DFT results

r2SCAN+D3 gives titanite-type CaSi2O5 a K_0 of 185 GPa. As measured, it has a bulk modulus of 178.2 GPa (titanite A2/a, isothermal, A2/a phase stable above about 0.2 GPa, K' fixed at 4, high-pressure X-ray diffraction). r²SCAN gives triclinic SrFeN2 (space group #2) a K_0 of 82 GPa. r2SCAN+rVV10 gives tetragonal K4TlI5 (space group #87) a K_0 of 15 GPa. PBEsol gives rhombohedral VZrCN (space group #166) a K_0 of 280 GPa.